Calculated properties

* SnSi4Ge5 (Imm2), +6.75% shear strain between [100] and [001]: r²SCAN0 (remark: doubtful) computed band gap 1.10 eV